Calculated properties

r2SCAN run on Mg₈Ru₄Al₃In (Imm2) finished: N(E) within ~0.4 eV of E_F = 0.506 states/eV per atom, ΔH_mix relative to Mg₂RuIn (P63/mmc) and Mg₂RuAl (P63/mmc) = 6.767 meV atom⁻¹
HSE06 run on ordered Ba₀.₅Sr₁.₅Zn (C2/m), neutral Zn-site vacancy (V_Zn) (site 1 of 2), 36 atoms per supercell finished: N(E) within ~0.4 eV of E_F = 0.974 states/eV per atom
HSE06 run on InGaNAs (Pmm2) finished: N(E) within ~0.4 eV of E_F = 0.039 states/eV per atom
r2SCAN run on WMo4Rh5 (P4/mmm), Hf substituting for Mo (site 2 of 2), 25% Hf finished: N(E) within ~0.4 eV of E_F = 0.651 states/eV per atom